Calculated properties

BaBrSb (P21/m, no. 11), at T = 300 K
functional: r2SCAN+rVV10
remark: metallic, and in good metals electrons carry most of the heat; the lattice part leaves out scattering by electrons, so may be too high
lattice contribution to the thermal conductivity parallel to a: 2.9 W/(m·K)
lattice thermal conductivity along the b axis: 3.5 W/(m·K)
κL along c: 1.9 W/(m·K)

Ca5Sb2Te2 (Cmce, no. 64), at T = 600 K
functional: r2SCAN+rVV10
lattice contribution to the thermal conductivity parallel to a: 0.68 W/(m·K)
lattice thermal conductivity along the b axis: 0.56 W/(m·K)
κL along c: 0.64 W/(m·K)